- CaCuOI2 in P-3m1: BSE on r2SCAN linear dichroism at the O 1s absorption edge 15.99 Mb, BSE core-exciton binding energy of the first O K-edge peak 4.0 eV